Simulation summary

formula & symmetry & method & mean atomic volume at T = 300 K including lattice vibrations from r2SCAN with a Hubbard U correction [Å³/atom] \\
\hline
Ba4Cu2O7 & P21/c & r2SCAN+U, at 300 K with vibrations & 16.31 \\